{"formula": "cubic V3Si (100) contact to SiC (100) [F-43m]", "xc": "r2SCAN+rVV10 with HSE06 band edges", "remark": "this method failed a lab check: a barrier's change between two metals on one substrate", "electron barrier [eV]": 0.16, "hole barrier [eV]": 2.07}
{"formula": "Rb(HF)(H2PO4)", "sg": "Pna21", "xc": "DFT-r2SCAN", "mean Bader charge (Rb) [e]": 0.92, "mean Bader charge (H) [e]": 0.69, "mean Bader charge (P) [e]": 3.88, "mean Bader charge (O) [e]": -1.52, "mean Bader charge (F) [e]": -0.81}